Calculated properties

rhombohedral Al7Ag2Sc3 [R-3m, No. 166] was studied in r²SCAN, where its states at the Fermi level per eV per atom of its element (Sc 3d) equals 0.92, its states at the Fermi level per eV per atom of its element (Ag 4d) equals 0.040 and its states at the Fermi level per eV per atom of its element (Al 3p) equals 0.18.